DFT results

When trigonal Pd₂Pt (No. 164) (+1% biaxial strain in the (0001) plane) is calculated with PBEsol+DMFT, the electronic heat capacity coefficient γ is 11.913 mJ/(mol K²).
When orthorhombic Zn₆PdRh (No. 69) is calculated with r²SCAN, the energy above hull is 90 meV/atom, the cohesive energy is 2.59 eV/atom, the states at Fermi level is 0.31 per eV per atom, the unenhanced Sommerfeld coefficient is 5.92 mJ/(mol K²) and the density is 9.00 g/cm³.
We ran r²SCAN on rhombohedral Ni₁₂ScB₆ (No. 166) and found that its energy above hull is 20 meV/atom, its cohesive energy is 5.46 eV/atom, its states at Fermi level is 0.48 per eV per atom, its unenhanced Sommerfeld coefficient is 21.3 mJ/(mol K²) and its density is 7.36 g/cm³.
We ran r²SCAN on orthorhombic RhSmO₃ (No. 62) and found that its isochoric heat capacity (50 K) is 15.5 J/(mol K), its isochoric heat capacity (100 K) is 41.0 J/(mol K), its isochoric heat capacity (200 K) is 78.0 J/(mol K), its isochoric heat capacity (298 K) is 97.5 J/(mol K), its isochoric heat capacity (600 K) is 116.5 J/(mol K) and its isochoric heat capacity (1000 K) is 121.5 J/(mol K).